Simulation summary

Ba2PdTiO6 (space group #225)
functional: r2SCAN
conventional cell volume (Z = 4): 512.8 Å³

rock-salt LaP (space group Fm-3m)
functional: vdW-DF2
conventional cell volume: 237.5 Å³
number of atoms in the cell: 8

Nb4PBr (space group #99)
functional: PBE
conventional cell volume: 122.0 Å³
number of formula units Z: 1

AuSbTe2 (space group #160)
functional: MACE-MPA-0 (machine-learned potential)
conventional cell volume (hexagonal axes, Z = 3): 348.2 Å³